{"formula": "Eu1 Ga2 Se4", "sg": "#66", "xc": "r²SCAN+rVV10", "closest Ga–Se contact distance [Å]": 2.40, "closest Eu–Se contact distance [Å]": 3.18}
{"formula": "Ca6NbO8", "sg": "Fm-3m", "xc": "DFT (r2SCAN)", "Ca root mean square displacement (1D RMSD) at 0 K [Å]": 0.046, "Nb root mean square displacement (1D RMSD) at 0 K [Å]": 0.032, "O root mean square displacement (1D RMSD) at 0 K [Å]": 0.057}
{"formula": "zircon-type TbPO4", "xc": "hybrid DFT (HSE06)", "remark": "4f levels left out", "calculated E_g (direct) [eV]": 7.97}
{"formula": "Al4 Cu1", "sg": "#166", "xc": "DFT-PBEsol", "elastic tensor component C33 [GPa]": 166.2, "elastic tensor component C44 [GPa]": 38.62, "ν_H": 0.328, "polycrystalline longitudinal sound velocity [km s⁻¹]": 6.165, "polycrystalline transverse sound velocity [km s⁻¹]": 3.120, "elastic Debye temperature θ_D [K]": 421.8}
{"formula": "Au1 Bi1 O2", "sg": "#11", "xc": "r²SCAN+rVV10", "mean vibrational wavenumber of the Bi sublattice [cm-1]": 105, "mean vibrational wavenumber of the Au sublattice [cm-1]": 99, "mean vibrational wavenumber of the O sublattice [cm-1]": 396}
{"formula": "C6H5BKN3", "sg": "#2", "xc": "r²SCAN+rVV10", "formation energy from the elements [eV atom⁻¹]": -0.09}
{"formula": "Pd1 Pt1 W1", "sg": "#44", "xc": "DFT (r2SCAN)", "V_zz(Pd) [×10²¹ V/m²]": -3.24, "quadrupole asymmetry parameter for palladium": 0.25, "magnitude of the Pd quadrupole coupling constant [MHz]": 51.8, "max. NQR freq. (Pd) [MHz]": 15.3}
{"formula": "F6 Fe1 Yb1", "sg": "#148", "xc": "r²SCAN+U", "hull distance [meV per atom]": 41, "mass per unit volume [g/cm3]": 4.63, "spin-orbit-corrected formation energy per atom [eV atom⁻¹]": -3.337}
{"formula": "PtCoO2(01-12) (R-3m)/TiAlN2(110) (P4/mmm) [rock salt (100)] stack", "xc": "r²SCAN+rVV10", "W_sep [J m⁻²]": 2.87, "closest atomic contact across the interface [Å]": 1.83, "junction contact potential [eV]": 2.62}
{"formula": "ZnSnP2(100) (I-42d)/AlInN2(100) (Pmc21) [wurtzite (11-20)] stack", "xc": "r²SCAN+rVV10", "W_sep [J m⁻²]": 1.33, "closest atomic contact across the interface [Å]": 1.74, "interfacial dipole shift [eV]": 1.23}
{"formula": "Ge1 Pd2 S6", "sg": "#12", "xc": "DFT (r2SCAN)", "directionally averaged hole effective mass (harmonic mean) [m0]": 1.109, "median ħω of optical transitions [eV]": 2.632}
{"formula": "Cl1 Mn1 O6 Se2 Sm1", "sg": "#2", "xc": "r²SCAN+U", "Bader volume averaged over Sm sites [Å^3]": 15.1, "Bader volume averaged over Mn sites [Å^3]": 11.0, "Bader volume averaged over Se sites [Å^3]": 16.8, "Bader volume averaged over Cl sites [Å^3]": 29.1, "Bader volume averaged over O sites [Å^3]": 14.3}